{"compound": "Ni3Ti5", "space_group": "#123", "method": "vdW-DF-cx", "DOS near E_F (about ±0.2 eV) [states/eV per atom]": 1.070}
{"compound": "GaSc2P", "space_group": "#63", "system": "-1% isotropic strain within the (001) plane", "method": "DFT (r2SCAN)", "DOS near E_F (about ±0.2 eV) [states/eV per atom]": 0.491, "E_strained − E_unstrained [meV/atom]": 1.987, "average in-plane stress (tensile positive) [GPa]": -1.628}
{"compound": "Sn2Sr5", "space_group": "#15", "system": "(001) slab, slab thickness = 12.6 Å", "method": "DFT (PBEsol)", "DOS near E_F (about ±0.2 eV) [states/eV per atom]": 0.883}
{"compound": "PbNbSn2O6", "space_group": "#99", "method": "TASK", "DOS near E_F (about ±0.2 eV) [states/eV per atom]": 0.124}
{"compound": "Ti4FeAu", "space_group": "P4/mmm", "method": "DFT (PBEsol)", "DOS near E_F (about ±0.2 eV) [states/eV per atom]": 0.614}
{"compound": "V2NbSb", "space_group": "Ama2", "method": "hybrid DFT (HSE06)", "DOS near E_F (about ±0.2 eV) [states/eV per atom]": 0.246}
{"compound": "Ga2Au2S3Se", "space_group": "#160", "system": "constrained to the In2Ga2S3Se lattice", "method": "rev-vdW-DF2", "DOS near E_F (about ±0.2 eV) [states/eV per atom]": 0.292}
{"compound": "CuPt6Zr", "space_group": "#123", "system": "under an applied pressure of 8 GPa", "method": "vdW-DF-C09", "DOS near E_F (about ±0.2 eV) [states/eV per atom]": 0.836}
{"compound": "PbP", "space_group": "P-3m1", "method": "optB88-vdW", "DOS near E_F (about ±0.2 eV) [states/eV per atom]": 0.636, "average v_F [10⁵ m/s]": 6.923, "C11 [GPa]": 89.64, "C12 [GPa]": 49.72, "C13 [GPa]": 25.75, "C33 [GPa]": 51.44}
{"compound": "PdRhBaSb2", "space_group": "#129", "system": "(100) slab, slab thickness = 7.0 Å", "method": "optB88-vdW", "DOS near E_F (about ±0.2 eV) [states/eV per atom]": 0.809}
{"compound": "GaAu2BaGe", "space_group": "#129", "system": "(100) slab, slab thickness = 4.6 Å", "method": "DFT (r2SCAN)", "remark": "doubtful", "DOS near E_F (about ±0.2 eV) [states/eV per atom]": 0.432}
{"compound": "VCaB4", "space_group": "#191", "method": "WC", "DOS near E_F (about ±0.2 eV) [states/eV per atom]": 0.395}
{"compound": "NiCo2Fe", "space_group": "#99", "system": "(110) slab, slab thickness = 7.0 Å", "method": "DFT (PBEsol)", "DOS near E_F (about ±0.2 eV) [states/eV per atom]": 1.117, "spin polarization around the Fermi energy [%]": -65.59, "maximum atom-resolved spin moment [μ_B]": 2.947}
{"compound": "Fe5Cr3", "space_group": "#65", "system": "+1% isotropic strain within the (001) plane", "method": "DFT (PBEsol)", "remark": "doubtful", "DOS near E_F (about ±0.2 eV) [states/eV per atom]": 1.100, "spin polarization around the Fermi energy [%]": -18.85, "maximum atom-resolved spin moment [μ_B]": 1.039, "E_strained − E_unstrained [meV/atom]": 1.823, "average in-plane stress (tensile positive) [GPa]": 2.831}
{"compound": "In2TaTi3C2", "space_group": "#156", "system": "(11-20) slab, slab thickness = 4.7 Å", "method": "vdW-DF3-opt1", "DOS near E_F (about ±0.2 eV) [states/eV per atom]": 0.760}
{"compound": "Bi2CoLa4", "space_group": "#139", "method": "DFT (r2SCAN)", "DOS near E_F (about ±0.2 eV) [states/eV per atom]": 0.755}
{"compound": "niobium diantimonide (NbSb2)", "space_group": "#71", "method": "DFT (PBEsol)", "DOS near E_F (about ±0.2 eV) [states/eV per atom]": 0.928}
{"compound": "BaNiS3", "space_group": "P63/mmc", "method": "DFT (LDA)", "DOS near E_F (about ±0.2 eV) [states/eV per atom]": 0.262}
{"compound": "CoPtAg2Al4", "space_group": "P4mm", "method": "vdW-DF-cx", "DOS near E_F (about ±0.2 eV) [states/eV per atom]": 0.353, "spin polarization around the Fermi energy [%]": -8.82, "maximum atom-resolved spin moment [μ_B]": 0.490}
{"compound": "LaPdIn2", "system": "(001) film, about 11 Å thick, with Zn for the outermost In", "method": "rev-vdW-DF2", "DOS near E_F (about ±0.2 eV) [states/eV per atom]": 0.685}
{"compound": "NbTa2B6", "space_group": "#166", "method": "LAK", "DOS near E_F (about ±0.2 eV) [states/eV per atom]": 0.315}
{"compound": "Sn2PbBeTe4", "space_group": "#10", "method": "r2SCAN-L", "DOS near E_F (about ±0.2 eV) [states/eV per atom]": 0.093}
{"compound": "tantalum diselenide (TaSe2)", "system": "atomically thin sheet, two monolayers in the same orientation, selenium above selenium", "method": "DFT (LDA)", "DOS near E_F (about ±0.2 eV) [states/eV per atom]": 0.579}
{"compound": "ZnScMg2", "space_group": "#216", "method": "WC", "DOS near E_F (about ±0.2 eV) [states/eV per atom]": 0.459, "average v_F [10⁵ m/s]": 5.719}
{"compound": "Mg2In7", "space_group": "P-31m", "system": "(0001) surface, 7.3 Å film", "method": "r2SCAN+SOC", "remark": "doubtful: the k-mesh, or the interpolation on it, may be too coarse", "DOS near E_F (about ±0.2 eV) [states/eV per atom]": 0.464}
{"compound": "AlZr2O", "space_group": "#194", "method": "DFT (r2SCAN)", "DOS near E_F (about ±0.2 eV) [states/eV per atom]": 0.568, "polycrystalline shear modulus in the Voigt-Reuss-Hill approximation [GPa]": 86.82, "polycrystalline Young's modulus (Hill) [GPa]": 218.1, "C11 [GPa]": 252.4, "C12 [GPa]": 73.67, "C13 [GPa]": 113.9}
{"compound": "Mo4CoNb3", "space_group": "#123", "method": "LDA+SOC", "DOS near E_F (about ±0.2 eV) [states/eV per atom]": 0.963, "maximum atom-resolved spin moment [μ_B]": 0.868, "largest absolute orbital contribution to an atom's magnetic moment [μ_B]": 0.082}
{"compound": "Zr3MgN4", "space_group": "#139", "method": "vdW-DF3-opt1", "DOS near E_F (about ±0.2 eV) [states/eV per atom]": 0.224}
{"compound": "Au2Ca4Ge", "space_group": "#166", "system": "(10-11) slab, slab thickness = 8.6 Å", "method": "DFT (PBEsol)", "DOS near E_F (about ±0.2 eV) [states/eV per atom]": 0.370}
{"compound": "TiAuGa2", "space_group": "P4/mmm", "method": "hybrid DFT (HSE06)", "DOS near E_F (about ±0.2 eV) [states/eV per atom]": 0.371, "average v_F [10⁵ m/s]": 6.267, "polycrystalline shear modulus in the Voigt-Reuss-Hill approximation [GPa]": 50.76, "polycrystalline Young's modulus (Hill) [GPa]": 134.7, "C11 [GPa]": 185.2, "C12 [GPa]": 113.2}
{"compound": "InCu2Y2", "space_group": "#127", "method": "DFT (LDA)", "DOS near E_F (about ±0.2 eV) [states/eV per atom]": 0.780}
{"compound": "LaAuCdAs2", "space_group": "P3m1", "method": "DFT (LDA)", "DOS near E_F (about ±0.2 eV) [states/eV per atom]": 0.027}